- cubic CdSe(110) with a cubic AlSb(110) overlayer: r²SCAN+rVV10 with dielectric-dependent hybrid r²SCAN band edges valence band lineup (AlSb measured from CdSe) 1.36 eV
- AgMg(110)/Ta₂C(0001) (anti-CdI2 structure): r²SCAN+rVV10 work of interfacial separation per unit area 3.32 J/m^2, adhesion work (no more than twice the surface energy of the metal) 2.18 J/m^2, Young contact angle θY 0 degrees, interfacial spacing d 2.43 angstrom
- Sc₄NbGa₃ (I4/mcm): r2SCAN principal EFG component Vzz at the Sc site -1.70 ×10²¹ V/m², Sc-site field-gradient asymmetry parameter 0.71, Sc NQCC (absolute value) 9.04 MHz, Sc NQR frequency ν_NQR (highest line) 1.83 MHz, principal EFG component Vzz at the Nb site 13.4 ×10²¹ V/m², Nb-site field-gradient asymmetry parameter 0.00
- CrSnAsO₆ (P4₂nm), at a temperature of 600 K: r²SCAN+U phonon thermal conductivity 12 W/(m K), isotope-pure lattice thermal conductivity (LTC) 12 W/(m K), κL at 100 nm grain size 7.8 W/(m K), lattice component of thermal diffusivity 3.3 mm²/s, constant-volume heat capacity 3.62 MJ/(m³ K), anharmonic phonon linewidth as a percentage of phonon frequency (weighted by heat capacity) 1.8
- La2Si3 (Cmcm), (010) surface: RPBE non-dissociative N₂ adsorption energy with the RPBE functional -0.39 eV
- RbSb₃Se₅ (P2₁/c): r²SCAN+rVV10 shifted to the HSE06 gap calculated excess of the optical onset over the energy gap 0.04 eV, optical absorption edge at 10 μm⁻¹ (direct transitions only) 2.16 eV, coefficient of direct absorption for 589 nm light 7.2 per μm, maximum theoretical PV efficiency for a 0.5-micrometer-thick absorber (direct absorption only) 26.3 %
- Y2Cr4Ga3C3 (C2/c): r2SCAN shear modulus 96.5 GPa, Young's modulus of elasticity 231 GPa, lateral contraction ratio ν 0.20, mass density 6.43 g/cm3, bulk modulus 127 GPa, universal anisotropy index A^U 0.04
- vertical PtTe₂/Bi₂Te₃ heterostructure of monolayers: r²SCAN+rVV10 with HSE06 band edges (remark: unreliable, as it has next to no gap; this method failed a lab check: barrier for holes) valence band lineup (Bi₂Te₃ measured from PtTe₂) -1.00 eV
- Ba₃LaInO₆ (R3̄c): r2SCAN r2SCAN Eg w/o SOC 3.63 eV
- Ge5SSe3Te (R3m), at 6 GPa: PBEsol lowest zone-center optical phonon frequency (negative if imaginary) 24.16 cm^-1
- AgCd₂AlSe₄ (I4̄2m): r2SCAN hydrogenic donor binding energy 21.7 meV, orbit radius of a donor electron in the hydrogenic model 35.2 angstrom, static relative permittivity εr screening a point charge 9.4
- Ba2SmBiO6 (R-3): r2SCAN conduction-band effective mass 0.49 m_e
- wurtzite MgSe (P6₃mc), Sc_{Mg} defect: r²SCAN+rVV10 with HSE06 band edges (remark: further charges may be stable) unpaired-spin count for q = +1 0.00, unpaired-spin count for q = 0 1
- A15 Mo₃Al (Pm3̄n), at a temperature of 600 K: r2SCAN Λ_median of heat-carrying phonons 72 nm, median group velocity of heat-carrying phonons 3.5 km s⁻¹, median heat-carrier lifetime 22 ps
- InAs/In₀.₅₆₂₅Al₀.₃₁₂₅Ga₀.₁₂₅As₀.₈₁₂₅Sb₀.₁₈₇₅ on InAs(001): HSE06 + spin-orbit coupling conduction band lineup (In₀.₅₆₂₅Al₀.₃₁₂₅Ga₀.₁₂₅As₀.₈₁₂₅Sb₀.₁₈₇₅ measured from InAs) 0.449 eV, valence band lineup (InAs measured from In₀.₅₆₂₅Al₀.₃₁₂₅Ga₀.₁₂₅As₀.₈₁₂₅Sb₀.₁₈₇₅) -0.0763 eV, calculated band gap of InAs 0.300 eV, calculated band gap of In₀.₅₆₂₅Al₀.₃₁₂₅Ga₀.₁₂₅As₀.₈₁₂₅Sb₀.₁₈₇₅ 0.673 eV
- Rb₃LiPa₂S₆ (C2/m): r²SCAN+rVV10 magnitude of the Pa spin magnetic moment with spin-orbit coupling 0.84 Bohr magnetons
- Sc₅Ga₃ (P6₃/mcm): r2SCAN per-atom electron population of the occupied Sc(3d) states 1.7, occupied Sc 3d band center relative to the Fermi level -1.08 eV, per-atom electron population of the occupied Ga(4s) states 1.3, occupied Ga 4s band center relative to the Fermi level -6.04 eV, per-atom electron population of the occupied Ga(4p) states 2.8, occupied Ga 4p band center relative to the Fermi level -1.50 eV
- ReB2-type WB2 (P63/mmc): r2SCAN compression modulus 323 GPa
- Ti₂AgIn₃ (P4/mmm): r2SCAN average partial charge on titanium by Bader partitioning 0.85 e, average partial charge on silver by Bader partitioning -0.26 e, average partial charge on indium by Bader partitioning -0.48 e
- Cd₄SnGeO₈ (F4̄3m), neutral v_{Sn} defect, 56-atom supercell: PBEsol cell spin magnetic moment 4 Bohr magnetons, highest spin moment of any atom 0.538 Bohr magnetons
- monoclinic CBr₄, at 8 GPa: r²SCAN+rVV10 conduction-band effective mass 1.43 m_e
- MgHgS2 (Pmc21), (010) surface, 7.0 Å film: r2SCAN surface ionization energy 6.48 eV
- tetragonal zircon BiVO₄ (I4₁/amd), ε_biax = -2.4% in the (001) plane: r2SCAN conduction-band effective mass 1.07 m_e
- MgCr₂F₁₂ (P1̄): r²SCAN + spin-orbit coupling Cr orbital moment for magnetization along [1 −0.18 −0.15] -0.008 Bohr magnetons, Cr orbital moment for magnetization along [0.80 −1 1] -0.033 Bohr magnetons